full-Heusler Ru<sub>2</sub>VGa | r2SCAN | incompressibility 261 GPa
Ti6Ga2BC (Fm-3m) | HSE06 | incompressibility 159 GPa
1T-HfS<sub>2</sub> (P-3m1, #164) | optB88-vdW | incompressibility 41 GPa [measured: bulk modulus = 31.9 GPa]